Computed values

## melt-quenched amorphous Ga$_{11}$Te$_{89}$ (at.%)
r²SCAN+rVV10 results
remark: a learned potential made the glass; this method failed its lab check; its conductivities tend to be low
Allen-Feldman thermal conductivity at 300 K: 0.130 W/(m K)
thermal diffusivity at 300 K: 0.116 mm²/s

## melt-quenched amorphous 32.9BaO·13.3Bi$_2$O$_3$·53.8SiO$_2$
r²SCAN+rVV10 results
remark: a learned potential made the glass; this method failed its lab check; its conductivities tend to be low
Allen-Feldman thermal conductivity at 300 K: 0.444 W/(m K)
thermal diffusivity at 300 K: 0.241 mm²/s

## amorphous In61Ga32Zn7 oxide
r²SCAN+rVV10 results
remark: a learned potential made the glass; this method failed its lab check; its conductivities tend to be low
Allen-Feldman thermal conductivity at 300 K: 0.777 W/(m K)
thermal diffusivity at 300 K: 0.310 mm²/s

## melt-quenched amorphous Al$_2$O$_3$–La$_2$O$_3$–Ta$_2$O$_5$ (60 mol% Al$_2$O$_3$, 34 mol% La$_2$O$_3$, 6 mol% Ta$_2$O$_5$)
r²SCAN+rVV10 results
remark: a learned potential made the glass; this method failed its lab check; its conductivities tend to be low
Allen-Feldman thermal conductivity at 300 K: 0.831 W/(m K)
thermal diffusivity at 300 K: 0.376 mm²/s

## amorphous Si95H5 at 2.312 g/cm³
r²SCAN+rVV10 results
remark: a learned potential made the glass; this method failed its lab check; its conductivities tend to be low
Allen-Feldman thermal conductivity at 300 K: 0.751 W/(m K)
thermal diffusivity at 300 K: 0.442 mm²/s

## melt-quenched amorphous Ge$_{29}$As$_{38}$Se$_{33}$ (at.%)
r²SCAN+rVV10 results
remark: a learned potential made the glass; this method failed its lab check; its conductivities tend to be low
Allen-Feldman thermal conductivity at 300 K: 0.190 W/(m K)
thermal diffusivity at 300 K: 0.128 mm²/s

## melt-quenched amorphous Al$_2$O$_3$–B$_2$O$_3$–SiO$_2$ (49.5 mol% Al$_2$O$_3$, 37.4 mol% B$_2$O$_3$, 13.1 mol% SiO$_2$)
r²SCAN+rVV10 results
remark: a learned potential made the glass; this method failed its lab check; its conductivities tend to be low
Allen-Feldman thermal conductivity at 300 K: 0.963 W/(m K)
thermal diffusivity at 300 K: 0.462 mm²/s